First-principles data

With r2SCAN, we obtain for barium orthovanadate (space group R$\bar{3}$m) a conventional cell volume (hexagonal axes) of 620.1 Å³ and a number of atoms in the cell of 39.
With PBE+D3, we obtain for B33 NiZr a conventional cell volume (8 atoms) of 129.8 Å³.
With SevenNet-l3i5+D3(BJ) (machine-learned potential), we obtain for CaSrO$_2$ (space group P4/mmm) a conventional cell volume of 62.29 Å³, a number of formula units Z of 1 and a volume per atom of 15.57 Å³.
With PBEsol, we obtain for Ir8AgPtCu2 (space group Imm2) a conventional cell volume of 335.6 Å³ and a number of atoms in the cell of 24.
Calculations on Mg$_2$Cd$_5$Te$_7$ (space group R3m) with HSE06 yield a conventional cell volume (hexagonal axes, Z = 3) of 1464 Å³.
Calculations on Zr$_2$Hf$_2$O (space group P$\bar{3}$m1) with LDA yield a conventional cell volume of 88.36 Å³ and a number of atoms in the cell of 5.
With LDA, we obtain for BiTe (space group Fm-3m) a conventional cell volume of 255.0 Å³ and a number of formula units Z of 4.
Calculations on As$_2$SnSe$_5$ (space group P1) with r²SCAN+D3(BJ) yield a conventional cell volume (8 atoms) of 246.9 Å³.
With r²SCAN+rVV10, we obtain for Ba2AgAs (space group R-3m) a conventional cell volume (hexagonal axes, 12 atoms) of 468.0 Å³.
With PET-MAD-S 1.6 (machine-learned potential), we obtain for Ag$_2$K$_2$GeS$_4$ (space group Fddd) a conventional cell volume of 1806 Å³ and a number of atoms in the cell of 72.
With r²SCAN-L, we obtain for NiIr$_2$Ta (space group P4/mmm) a conventional cell volume of 57.17 Å³ and a number of atoms in the cell of 4.
Calculations on In$_2$Ni$_7$Si$_8$O$_{26}$ (space group P1) with r2SCAN yield a conventional cell volume of 438.2 Å³ and a number of formula units Z of 1.
Calculations on ZrBaPCl (space group R3m) with PBEsol yield a conventional cell volume (hexagonal axes) of 293.0 Å³ and a number of atoms in the cell of 12.
Calculations on Lu1 Pt2 Sb1 (space group P6₃/mmc) with PBE yield a conventional cell volume (Z = 2) of 161.8 Å³.
Calculations on hexagonal nickel monotelluride with r2SCAN yield a conventional cell volume of 73.96 Å³ and a number of atoms in the cell of 4.
With SCAN+rVV10, we obtain for Hf$_3$S$_3$Se$_2$Te (space group R3) a conventional cell volume (hexagonal axes) of 667.9 Å³ and a number of atoms in the cell of 27.
With PBEsol, we obtain for Ga$_4$InAsSb$_4$ (space group Imm2) a conventional cell volume of 568.5 Å³ and a number of formula units Z of 2.
Calculations on Hg4SSe3 (space group Cm) with PBEsol yield a conventional cell volume of 450.2 Å³ and a number of formula units Z of 2.
With r2SCAN, we obtain for Hg3Tl7 (space group P63mc) a conventional cell volume of 595.0 Å³, a number of formula units Z of 2 and a volume per atom of 29.75 Å³.
With MACE-MPA-0 (machine-learned potential), we obtain for SnHfSi$_2$O$_8$ (space group Pm) a conventional cell volume of 122.7 Å³, a number of atoms in the cell of 12 and a volume per atom of 10.22 Å³.
Calculations on cubic sodium tetraselenoantimonate (space group I$\bar{4}$3m) with PBEsol yield a conventional cell volume (16 atoms) of 404.9 Å³.
With PBEsol, we obtain for Ga$_6$InAs$_5$Sb$_2$ (space group Imm2) a conventional cell volume of 701.8 Å³ and a number of formula units Z of 2.
With LDA, we obtain for TiSiC$_2$ (space group P3m1) a conventional cell volume (4 atoms) of 45.12 Å³.
With PET-OMat-S (machine-learned potential), we obtain for CoTiSi (space group Pnma) a conventional cell volume (Z = 4) of 156.5 Å³ and a volume per atom of 13.04 Å³.
Calculations on Co2Pd (space group Immm) with MEAM (force field) yield a conventional cell volume (Z = 2) of 74.75 Å³.
Calculations on In$_2$CoY$_2$ (space group C2/m) with PET-OMat-S (machine-learned potential) yield a conventional cell volume of 475.5 Å³ and a number of formula units Z of 4.
With PBE, we obtain for BaSbCl (space group Pnma) a conventional cell volume of 441.4 Å³ and a number of formula units Z of 4.
With LDA, we obtain for TeBr3 (space group Cm) a conventional cell volume of 491.3 Å³ and a number of formula units Z of 4.
Calculations on Sn$_2$CaGeTe$_4$ (space group P2/m) with r²SCAN+rVV10 yield a conventional cell volume (Z = 1) of 245.5 Å³ and a volume per atom of 30.69 Å³.
Calculations on AlGaCu$_2$S$_4$ (space group I$\bar{4}$) with r2SCAN yield a conventional cell volume of 295.5 Å³, a number of formula units Z of 2 and a volume per atom of 18.47 Å³.
Calculations on Nd3Mg4Ga4 (space group Immm) with r2SCAN yield a conventional cell volume (22 atoms) of 506.9 Å³.
Calculations on Ga$_2$Ni$_2$Sr (space group Fddd) with r2SCAN yield a conventional cell volume of 746.0 Å³ and a number of formula units Z of 8.